{"compound": "beta-strontium cyanamide", "method": "PBE", "unit-cell volume (hexagonal axes, 12 atoms) [Å³]": 210.5}
{"compound": "Mn3V2SbO12", "space_group": "Cc", "method": "r2SCAN+U", "unit-cell volume (72 atoms) [Å³]": 754.6}